Calculated properties

When YCu2AlGe (I4mm, No. 107) is calculated with DFT (r2SCAN), the states at the Fermi level is 0.30 per eV per atom. We ran DFT (r2SCAN) on Mg5ZrIr6 (Cmmm, No. 65) and found that its states at the Fermi level is 0.37 per eV per atom. When V6PdGa (Pm-3, No. 200) is calculated with DFT (r2SCAN), the states at the Fermi level is 1.02 per eV per atom. When MnAgZn3 (Cmcm) is calculated with DFT (r2SCAN), the states at the Fermi level is 0.23 per eV per atom. We ran r²SCAN+rVV10 on Ca2InBi2 (P63/mmc, No. 194) and found that its states at the Fermi level is 0.44 per eV per atom. We ran DFT (r2SCAN) on CrIr3 (Pmmn, No. 59) and found that its states at the Fermi level is 0.89 per eV per atom. We ran DFT (r2SCAN) on Hf3Cu6Ga5 (Immm) and found that its states at the Fermi level is 0.36 per eV per atom. When NiPd2Cu3 (P-1, No. 2) is calculated with DFT (r2SCAN), the states at the Fermi level is 0.59 per eV per atom. When Co2Rh3Ir3 (Immm) is calculated with DFT (r2SCAN), the states at the Fermi level is 0.96 per eV per atom. When Ti2Bi (I4/mmm, No. 139) is calculated with DFT (r2SCAN), the states at the Fermi level is 0.50 per eV per atom. When SrCaAg3 (Cmcm) is calculated with DFT (r2SCAN), the states at the Fermi level is 0.47 per eV per atom. When Ti5C4N (Immm, No. 71) is calculated with DFT (r2SCAN), the states at the Fermi level is 0.18 per eV per atom. When Zr6VBi2 (P-62m, No. 189) is calculated with DFT (r2SCAN), the states at the Fermi level is 0.70 per eV per atom. When LiFe6Ge5 (R-3m, No. 166) is calculated with DFT (r2SCAN), the states at the Fermi level is 0.41 per eV per atom. We ran DFT (r2SCAN) on Ti6Fe7Al16 (Fm-3m, No. 225) and found that its states at the Fermi level is 0.46 per eV per atom. We ran DFT (r2SCAN) on MnZn2Ga (P4/mmm, No. 123) and found that its states at the Fermi level is 0.31 per eV per atom. When Ca5Pd6Ag (Immm) is calculated with DFT (r2SCAN), the states at the Fermi level is 0.39 per eV per atom. When Cr5RuRh6 (Immm, No. 71) is calculated with DFT (r2SCAN), the states at the Fermi level is 0.91 per eV per atom. When LaMg3 (P63/mmc) is calculated with DFT (r2SCAN), the states at the Fermi level is 0.90 per eV per atom. When La2Ag5Zn12 (R-3m, No. 166) is calculated with DFT (r2SCAN), the states at the Fermi level is 0.36 per eV per atom. When Ni2SnTe3 (P-3m1, No. 164) is calculated with r²SCAN+rVV10, the states at the Fermi level is 0.60 per eV per atom. When V12Co (R-3m) is calculated with DFT (r2SCAN), the states at the Fermi level is 0.81 per eV per atom.